Calculated properties

At the r2SCAN+rVV10 level, monoclinic In$_{2}$SnSbTe$_{4}$ (#10) shows an In 5s PDOS at E$_{F}$ (states/eV/In atom) of 0.34, an In 5p PDOS at E$_{F}$ (states/eV/In atom) of 0.12, a Sn 5s PDOS at E$_{F}$ (states/eV/Sn atom) of 0.099, a Sn 5p PDOS at E$_{F}$ (states/eV/Sn atom) of 0.29, a Sb 5s PDOS at E$_{F}$ (states/eV/Sb atom) of 0.025 and a Sb 5p PDOS at E$_{F}$ (states/eV/Sb atom) of 0.30.

At the r2SCAN level, monoclinic RaSrHfZrO$_{6}$ (#11) shows a number of electrons in occupied 5d states per Hf atom of 1.8, an occupied Hf 5d band center relative to the valence band maximum of -2.72 eV, a number of electrons in occupied 4d states per Zr atom of 1.8, an occupied Zr 4d band center relative to the valence band maximum of -2.74 eV, a number of electrons in occupied 2p states per O atom of 5.1 and an occupied O 2p band center relative to the valence band maximum of -1.68 eV.

At the r2SCAN+rVV10 level, rhombohedral ordered Rb$_{0.5}$K$_{0.5}$BBr$_{4}$ (#148) shows an energy above the ground-state hull of 1 meV/atom, a cohesive energy of 3.25 eV/atom and a ρ of 3.58 g/cm3.

According to r2SCAN+U, tetragonal Li$_{2}$UPuF$_{8}$ (#82) has an E$_{form}$ of -3.76 eV/atom.

According to r2SCAN+U, rhombohedral Mo$_{31}$PO$_{48}$ (#146) has a magnetic moment of 0.04 μ_B/atom.

At the r2SCAN+U level, monoclinic CaCoF$_{5}$ (#12) shows a B/G ratio of 1.58, a longitudinal acoustic velocity of 5.20 km/s, a transverse speed of sound of 3.05 km/s, a mean acoustic wave velocity of 3.38 km/s, a θ$_{D}$ of 412 K and a theoretical minimum κ$_{L}$ of 1.1 W m⁻¹ K⁻¹.

According to PBEsol, rhombohedral Y$_{2}$AlCo$_{3}$ (#166) has a reflectivity at 589 nm of 61.42 %, a refractive index n (λ = 589 nm) of 3.006, an extinction coefficient k at 589 nm of 3.888, a refractive index n (λ = 193 nm) of 1.255 and an extinction coefficient k at 193 nm of 1.722.

At the r2SCAN level, tetragonal Cu$_{6}$TaVS$_{8}$ (#115) (remark: signs depend on the cell's orientation) shows an electronic part of the linear electro-optic coefficient r$_{51}$ of 0.51 pm/V and an electronic part of the linear electro-optic coefficient r$_{13}$ of 0.52 pm/V.

At the SevenNet-0 (machine-learned potential) level, orthorhombic TiZr$_{2}$C$_{2}$ (#71) shows a VRH shear modulus G of 63.77 GPa, an E$_{VRH}$ of 168.2 GPa, an isotropic Poisson ratio (VRH) of 0.319, an aggregate compressional wave velocity V$_{P}$ of 6.452 km/s, a S-wave velocity of the polycrystalline material of 3.327 km/s and a θ$_{D}$ from elastic constants of 453.1 K.

At the r2SCAN level, tetragonal Sc$_{5}$Te (#123) shows a magnetic polarization J of 0.027 T and a Fermi-level spin polarization of 4 %.

As measured, Cu3Al (phase not stated) has a formation enthalpy of -16.8 kcal/mol (298 K). According to HSE06, tetragonal Cu$_{3}$Al (#139) has an E$_{form}$ of -0.19 eV/atom.

According to r2SCAN+rVV10, Nd3S2Br5 (Pnma) has a number of electrons in occupied 5d states per Nd atom of 1.7, a number of electrons in occupied 3p states per S atom of 4.7, an occupied S 3p band center relative to the valence band maximum of -1.29 eV, a number of electrons in occupied 4p states per Br atom of 5.4 and an occupied Br 4p band center relative to the valence band maximum of -2.09 eV.